DFT results

When Ce3 Li1 S6 (Cmc21, no. 36) is calculated with HSE06, the calculated Eg^dir is 0.53 eV.